At the DFT-r2SCAN level, Ta2NbGa (P4/mmm) shows a main component V_zz of the EFG tensor at Ta of -4.40 ×10²¹ V/m², an asymmetry parameter of the electric field gradient at Ta of 0.00, a magnitude of the Ta quadrupole coupling constant of 337 MHz, a highest ν_NQR(Ta) of 72.3 MHz, a main component V_zz of the EFG tensor at Nb of 5.37 ×10²¹ V/m² and an asymmetry parameter of the electric field gradient at Nb of 0.00.
At the r²SCAN+rVV10 level, SrZnCl4 (I41/a, tetragonal) shows a main component V_zz of the EFG tensor at Sr of -0.38 ×10²¹ V/m², an asymmetry parameter of the electric field gradient at Sr of 0.00, a magnitude of the Sr quadrupole coupling constant of 2.81 MHz, a highest ν_NQR(Sr) of 0.469 MHz, a main component V_zz of the EFG tensor at Zn of 2.38 ×10²¹ V/m² and an asymmetry parameter of the electric field gradient at Zn of 0.00.
At the DFT-r2SCAN level, FrLa(SeO3)2 (C2/c) shows a main component V_zz of the EFG tensor at Fr of -19.7 ×10²¹ V/m², an asymmetry parameter of the electric field gradient at Fr of 0.35, a main component V_zz of the EFG tensor at La of -10.2 ×10²¹ V/m², an asymmetry parameter of the electric field gradient at La of 0.63, a magnitude of the La quadrupole coupling constant of 50.9 MHz and a highest ν_NQR(La) of 10.5 MHz.
According to DFT-r2SCAN, MgBeH4 (I41/amd, tetragonal) has a main component V_zz of the EFG tensor at Mg of -0.76 ×10²¹ V/m², an asymmetry parameter of the electric field gradient at Mg of 0.00, a magnitude of the Mg quadrupole coupling constant of 3.66 MHz, a highest ν_NQR(Mg) of 1.10 MHz, a main component V_zz of the EFG tensor at Be of -0.179 ×10²¹ V/m² and an asymmetry parameter of the electric field gradient at Be of 0.00.